First-principles data

| Crystal | Space group | Functional | Result |
|---|---|---|---|
| KOsH2Br8 | P-1, #2 | r2SCAN+rVV10 | hole density of states mass 3.7 m_e; effective density of valence states at 300 K 1.8e+20 per cm³; distance to the next valence band of its spin 0.08 eV |
| C10H13O11Pr | P-1, #2 | r2SCAN+rVV10 | hole density of states mass 12 m_e; effective density of valence states at 300 K 1e+21 per cm³; distance to the next valence band 0.02 eV |